Calculated properties

C$_{12}$H$_{8}$ClNO$_{5}$S (P-1) | r2SCAN+rVV10 | E above hull 400 meV/atom | atomisation energy per atom 5.01 eV/atom | density 1.68 g/cm³
Ba$_{3}$YTi$_{2}$O$_{8}$ (P-1) | r2SCAN+U | E above hull 40 meV/atom | density 5.57 g/cm³
C$_{16}$H$_{12}$N$_{2}$O$_{4}$S (P-1) | r2SCAN+rVV10 | E above hull 248 meV/atom | atomisation energy per atom 5.21 eV/atom | density 1.62 g/cm³
Ba3As2S8 (R-3m) | r2SCAN+rVV10 | E above hull 42 meV/atom | atomisation energy per atom 4.17 eV/atom | density 3.97 g/cm³
C$_{22}$H$_{13}$IO$_{2}$ (P-1) | r2SCAN+rVV10 | E above hull 220 meV/atom | atomisation energy per atom 5.48 eV/atom | density 1.77 g/cm³ | spin-orbit-corrected formation energy per atom -0.028 eV/atom
CH$_{5}$ClNO$_{3}$PZn (P2$_{1}$/c) | r2SCAN+rVV10 | E above hull 61 meV/atom | atomisation energy per atom 4.13 eV/atom | density 2.49 g/cm³
CsLiBr$_{2}$ (P4/nmm) | r2SCAN+rVV10 | E above hull 1 meV/atom | atomisation energy per atom 3.24 eV/atom | density 3.85 g/cm³
AcCrO$_{4}$Br (C2/m) | r2SCAN meta-GGA | E above hull 0.0 meV/atom | atomisation energy per atom 5.33 eV/atom | density 5.03 g/cm³ | spin-orbit-corrected formation energy per atom -2.509 eV/atom
Ba$_{2}$YV$_{3}$O$_{11}$ (P2$_{1}$/c) | r2SCAN meta-GGA | E above hull 8 meV/atom | atomisation energy per atom 6.27 eV/atom | density 4.48 g/cm³
C$_{30}$H$_{28}$Co$_{2}$N$_{6}$O$_{10}$ (P-1) | r2SCAN+rVV10 | E above hull 167 meV/atom | atomisation energy per atom 5.12 eV/atom | density 1.77 g/cm³
VZnRbF6 (#74) | r2SCAN+U | E above hull 16 meV/atom | density 3.78 g/cm³
C$_{10}$H$_{18}$N$_{2}$O$_{2}$ (P-1) | r2SCAN+rVV10 | E above hull 214 meV/atom | atomisation energy per atom 4.36 eV/atom | density 1.21 g/cm³